the study of a defect (r²SCAN+rVV10, against HSE06's band edges) predicts that a S dopant on an I site (SI) in Sn2Cs2ICl5 in Amm2 has a defect formation energy (DFE) with E_F at the center of the band gap, under defect-favoring growth conditions of 0.09 eV and a defect formation energy at mid-gap on the lowest-energy site under the most favorable growth conditions of 0.09 eV.

the study of a defect (r²SCAN+rVV10, against HSE06's band edges) gives a Zn dopant on a Sb site (ZnSb) in tetradymite-type Sb2Te2Se a defect formation energy (DFE) with E_F at the center of the band gap, under defect-favoring growth conditions of 0.52 eV.

the study of a defect (r²SCAN+rVV10, against HSE06's band edges) predicts that a Rh dopant on a vanadium site (Rh(V)) in vanadium pentoxide in C2/m has a defect formation energy (DFE) with E_F at the center of the band gap, under defect-favoring growth conditions of 2.27 eV.

the study of a defect (r²SCAN, against HSE06's band edges) predicts that a Mg dopant on a Bi site (MgBi) in Bi2TeO6 in Cmce has a defect formation energy (DFE) with E_F at the center of the band gap, under defect-favoring growth conditions of 1.81 eV.

the study of a defect (r²SCAN, against HSE06's band edges) predicts that a Ru interstitial defect (Ru(i)) in Ca2SrO3 in Immm has a defect formation energy (DFE) with E_F at the center of the band gap, under defect-favoring growth conditions of 7.16 eV and a formation energy of interstitial Ru at mid-gap, referenced to elemental Ru of 7.16 eV.

the study of a defect (r²SCAN, against HSE06's band edges) predicts that a P dopant on a Ge site (PGe) in Be4Sr4Ge19 in I-43m has a defect formation energy (DFE) with E_F at the center of the band gap, under defect-favoring growth conditions of -0.31 eV.

the study of a defect (r²SCAN+rVV10, against HSE06's band edges) predicts that interstitial H in magnesite (MgCO3) in R-3c has a defect formation energy (DFE) with E_F at the center of the band gap, under defect-favoring growth conditions of 2.17 eV.

the study of a defect (r²SCAN+rVV10, against HSE06's band edges) gives a B dopant on a C site (BC) in C3F4 in Pbcn a defect formation energy (DFE) with E_F at the center of the band gap, under defect-favoring growth conditions of 1.51 eV.

the study of a defect (r²SCAN+rVV10, against HSE06's band edges) gives an As dopant on a Se site (AsSe) in CaSr3Se4 in Cmmm a defect formation energy (DFE) with E_F at the center of the band gap, under defect-favoring growth conditions of 0.67 eV.

the study of a defect (r²SCAN, against HSE06's band edges) gives a H interstitial defect (H(i)) in Cd3CaS4 in Pm-3m a defect formation energy (DFE) with E_F at the center of the band gap, under defect-favoring growth conditions of 0.81 eV.

the study of a defect (r²SCAN+rVV10, against HSE06's band edges) gives a Fe dopant on a Ge site (FeGe) in PdGeS3 in C2/m a defect formation energy (DFE) with E_F at the center of the band gap, under defect-favoring growth conditions of 1.42 eV.

the study of a defect (r²SCAN, against HSE06's band edges) gives a P dopant on a S site (PS) in Be2CdMgS4 in Pc a defect formation energy (DFE) with E_F at the center of the band gap, under defect-favoring growth conditions of 1.17 eV.

the study of a defect (r²SCAN, against HSE06's band edges) gives a vanadium dopant on a Sn site in SnBeP2 in I-42d a defect formation energy (DFE) with E_F at the center of the band gap, under defect-favoring growth conditions of 1.52 eV.

the study of a defect (r²SCAN, against HSE06's band edges) gives a Ga interstitial defect (Ga(i)) in ZnMg5N4 in Pmmn a defect formation energy (DFE) with E_F at the center of the band gap, under defect-favoring growth conditions of 0.14 eV.

the study of a defect (r²SCAN, against HSE06's band edges, with one trapped carrier's self-interaction removed) predicts that a Li dopant on a Zn site (LiZn) in Zn2CdO3 in Cc has a defect formation energy (DFE) with E_F at the center of the band gap, under defect-favoring growth conditions of 1.18 eV.

the study of a defect (r²SCAN, against HSE06's band edges) predicts that a H interstitial defect (H(i)) in B7AsP6 in C2 has a defect formation energy (DFE) with E_F at the center of the band gap, under defect-favoring growth conditions of 3.18 eV.

the study of a defect (r²SCAN, against HSE06's band edges) predicts that a H interstitial defect (H(i)) in LaOSe in Cmce has a defect formation energy (DFE) with E_F at the center of the band gap, under defect-favoring growth conditions of 1.74 eV.

the study of a defect (r²SCAN+rVV10, against HSE06's band edges) gives a H interstitial defect (H(i)) in smithsonite (zinc carbonate) a defect formation energy (DFE) with E_F at the center of the band gap, under defect-favoring growth conditions of 1.81 eV.

the study of a defect (r²SCAN, against HSE06's band edges) predicts that interstitial Al in IrN2 in P21/c has a defect formation energy (DFE) with E_F at the center of the band gap, under defect-favoring growth conditions of 7.80 eV and a formation energy of the interstitial with the Fermi level at midgap, referenced to the pure element of 4.54 eV.

the study of a defect (r²SCAN, against HSE06's band edges) predicts that interstitial Ag in AgAlO2 in Pna21 has a defect formation energy (DFE) with E_F at the center of the band gap, under defect-favoring growth conditions of 1.63 eV and a formation energy of the interstitial with the Fermi level at midgap, referenced to the pure element of 1.57 eV.